| formula | space group | case | theory | remark | result | experiment |
|---|---|---|---|---|---|---|
| In$_{4}$Sr$_{4}$Ba$_{5}$ | I4/m, tetragonal | (100)-oriented surface, outermost layer half a plane of Ba, subsurface BaSrIn | r2SCAN | - | surface energy 0.4 J m-2 | - |
| Sc$_{2}$Mo$_{3}$O$_{12}$ (scandium(III) molybdate) | Pbcn, orthorhombic | (010)-oriented surface, outermost layer 4 O, subsurface Mo and 2 Mo, from the bulk band edges | HSE06 | - | valence band maximum below the vacuum level 10.7 eV | - |
| AuNiMn$_{2}$N | P4/mmm, tetragonal | - | r2SCAN | - | n(N 2p) per atom summed over filled states 4.4; centre of gravity of the occupied N 2p states with respect to the Fermi energy -6.00 eV | - |
| SnY$_{2}$CaO$_{6}$ | R3, rhombohedral | ε$_{biax}$ = +4.5% in the (10$\bar{1}$0) plane | MACE-MPA-0 (machine-learned potential) | without LO-TO splitting | highest phonon wavenumber at q = 0 (without LO–TO splitting) 538 cm⁻¹ | - |
| Nb$_{0.5}$Ta$_{0.5}$Al$_{3}$ | I4/mmm, tetragonal | substitutionally disordered alloy | r2SCAN | - | volume per atom 16 A^3/atom | - |
| MgZn3Se4 | P-43m | electrons | PBEsol on HSE06 bands | - | 300 K drift mobility 570 cm² V⁻¹ s⁻¹; weighted mobility μ$_{w}$ at 300 K 34 cm² V⁻¹ s⁻¹; D(300 K) 15 cm²/s; τ$_{m}$(300 K) 52 fs; relative contribution of the acoustic branches to electrical resistivity (nearest 5%) 0.00; conductivity mass (300 K) 0.16 m0 | - |
| Fd-3m HfW2(110) on F-43m AlSb(110) | - | - | r2SCAN+rVV10 with HSE06 band edges | this method failed a lab check: a barrier's change between two metals on one substrate | Φ$_{Bn}$ 0.69 eV; Φ$_{Bp}$ 0.87 eV | - |
| CsCl-type PdMn | - | ε$_{biax}$ = +2% in the (110) plane | r2SCAN | not the ground state | lowest zone-center optical phonon frequency (negative if imaginary) 178.8 cm⁻¹ | - |
| PdLaCa$_{2}$ | Pnma, orthorhombic | - | r2SCAN | - | magnon bandwidth 72 meV; exchange stiffness constant 0.44 pJ/m | - |
| CoSi/Si(110) Schottky contact, with interfacial Ag | - | - | r2SCAN | - | interfacial energy γ 1.65 J m-2 | - |
| ScF$_{3}$ (scandium(III) fluoride) | Pm$\bar{3}$m, cubic | Zr dopant on a Sc site | r2SCAN with HSE06 band edges | - | E$_{ZPL}$ (hole capture, initial charge 0) 7.68 eV; relaxation energy E$_{rel}$ (hole capture, initial charge 0) 1.13 eV; ⟨ħω⟩ (h⁺ capture, initial q = 0) 81 meV; S (Huang–Rhys, lower bound) for h⁺ capture at q = 0 14.0; classical activation barrier to radiationless hole capture at a centre of charge 0 9.49 eV; free-to-bound emission peak (radiative hole capture, initial q = 0) 6.55 eV | - |
| BGO (bismuth orthogermanate) | - | - | PBE0 | - | cell parameter a 10.601 angstrom | a = 10.52 Å |
| Ba3TeS2 | P-3m1 | electrons | r2SCAN + spin-orbit coupling | - | Seebeck coefficient at 300 K and a carrier concentration of 1e+18 cm⁻³ -500 μV/K; Seebeck coefficient at 300 K and a carrier concentration of 1e+19 cm⁻³ -304 μV/K; Seebeck coefficient at 300 K and a carrier concentration of 1e+20 cm⁻³ -128 μV/K; Seebeck coefficient at 300 K and a carrier concentration of 1e+21 cm⁻³ -31 μV/K | - |
| CuK$_{2}$Cs$_{3}$Sb$_{2}$ | R$\bar{3}$m, rhombohedral | - | r2SCAN+rVV10 | - | in-plane (ab) hole effective mass 2.3 m0; c-axis hole effective mass 0.99 m0 | - |
| Cu$_{2}$Ni$_{7}$ | P$\bar{6}$2m, hexagonal | (10$\bar{1}$0)-oriented surface, d$_{slab}$ = 11.7 Å | PBEsol | - | N(E) within ~0.2 eV of E$_{F}$ 1.590 states/eV per atom; spin polarisation in the vicinity of the Fermi level -76.95 %; maximum local spin moment 0.753 μB | - |
| Ni$_{5}$CrAs | P4/mmm, tetragonal | - | r2SCAN + spin-orbit coupling | - | spin magnetization μ₀M 0.44 T | - |
| IrRuO$_{4}$ | Cmmm, orthorhombic | - | r2SCAN | - | elastic shear modulus 108 GPa; Young's modulus (Y) 287 GPa; Poisson's ratio ν 0.33; D$_{calc}$ 9.39 g cm⁻³; B 279 GPa; elastic anisotropy index Aᵁ 3.2 | - |
| Zr$_{3}$MgN | Pmmm, orthorhombic | As dopant on a N site, site fraction 1/6 | MS0 | doubtful: it includes the strain energy of another functional's geometry | substitution energy 3.5 eV | - |
| CmTa$_{2}$O$_{7}$ | C2/m, monoclinic | - | r2SCAN | - | total moment μ$_{tot}$ 6 μB per formula unit; magnetization 0.57 T; spin polarization at E$_{F}$ 100 % | - |
| Ge$_{3}$SiO$_{8}$ | Cmmm, orthorhombic | - | HSEsol | - | calculated minimum vertical gap between the valence and conduction bands 4.74 eV; bandgap calculated with spin–orbit coupling (SOC) 4.74 eV; D$_{calc}$ 5.95 g cm⁻³; formation energy with respect to competing phases 36 meV atom⁻¹ | - |
| R$\bar{3}$m TlBiTe$_{2}$(10$\bar{1}$4)/F$\bar{4}$3m BN(110) heterojunction | - | - | r2SCAN+rVV10 with HSE06 band edges | - | ΔE$_{v}$ (TlBiTe$_{2}$ relative to BN) 3.34 eV; ΔE$_{c}$ (TlBiTe$_{2}$ relative to BN) -2.25 eV | - |
| NiNb$_{2}$Se$_{6}$ | C2/m, monoclinic | - | r2SCAN+rVV10 | - | ε$_{2}$ at 3 eV excluding the intraband (Drude) term 9.6; ε$_{2}$ at 5 eV excluding the intraband (Drude) term 11 | - |
| Au$_{3}$CuY$_{2}$ | P4mm, tetragonal | - | r2SCAN | - | volume per atom 20 A^3/atom | - |
| Fm$\bar{3}$m Ag(111) deposited on F$\bar{4}$3m BAs(111)A, fit 3 | - | - | r2SCAN+rVV10 | this method failed a lab check: work of separation | ideal work of separation 1.53 J m-2 | - |